At the r²SCAN level, NaPF6 (P42/mcm) shows a net magnetic moment of 0.00 μB/formula unit.
According to r2SCAN+rVV10, Tb4As2Se3 (Cm) (remark: 4f moments left out) has a net magnetic moment of 0.00 μB/formula unit.
According to GGA-PBE, spinel zinc thiochromite (Fd-3m) has a net magnetic moment of 6.00 μB/formula unit.
At the r²SCAN level, Ba3FeAuO4 (I4/mcm) shows a net magnetic moment of 0.00 μB/formula unit.
According to r2SCAN+rVV10, SnSiF (P-3) has a net magnetic moment of 0.00 μB/formula unit.
According to r2SCAN+U, Ce3PuO7 (Cmcm) has a net magnetic moment of 6.00 μB/formula unit.
According to r²SCAN, Li5Nb5W3O24 (P1) has a net magnetic moment of 0.00 μB/formula unit.
At the optB86b-vdW level, LiCu2 (P-3m1) shows a net magnetic moment of 0.00 μB/formula unit.
According to r2SCAN+U, NiSnTeO6 (P-31c) has a net magnetic moment of 0.00 μB/formula unit.
At the r2SCAN+U level, Mn2FeRuO6 (Ibca) shows a net magnetic moment of 2.0 μB/formula unit.
According to PBEsol+U, LiMgFe4O8 (F-43m) (remark: not the ground state) has a net magnetic moment of 19.00 μB/formula unit.
According to r²SCAN, Hf4BN3 (Pm-3m) has a net magnetic moment of 0.00 μB/formula unit.
At the r²SCAN level, ThCuGa (P6_3mc) shows a net magnetic moment of 0.00 μB/formula unit.
According to rev-vdW-DF2, TaSe5 (Cmcm) has a net magnetic moment of 0.00 μB/formula unit.
According to r2SCAN+rVV10, Bi3InTe6 (P-3m1) has a net magnetic moment of 0.00 μB/formula unit.
According to r2SCAN+D4, HfNbO4 (P-1) has a net magnetic moment of 0.00 μB/formula unit.